Computed values

[r2SCAN+rVV10] CuSn3As5 (P1), no spin: ΔEf = 0.0 eV/atom
[r2SCAN+rVV10] monoclinic C9H13NO6S (#4): mean Bader effective charge QB of C = 0.19 e, mean Bader effective charge QB of H = 0.31 e, mean Bader effective charge QB of O = -1.32 e, mean Bader effective charge QB of N = -1.15 e, mean Bader effective charge QB of S = 3.37 e
[r2SCAN with HSE06 band edges] NaCl-type potassium hydride, strontium incorporated on the potassium sublattice, atomic chemical potentials pinned by the products of host decomposition: ΔEf(q = +1) with the Fermi energy at the VBM = -2.71 eV, ΔEf(q = 0) with the Fermi energy at the VBM = 1.57 eV
[r2SCAN+rVV10 with HSE06 band edges] AlSb (110) (F-43m)/RbHoS2 (10-14) (R-3m) (remark: 4f levels left out): valence band offset ΔEv (positive if lower in RbHoS2) = 1.60 eV, conduction band offset ΔEc (positive if lower in RbHoS2) = 0.00 eV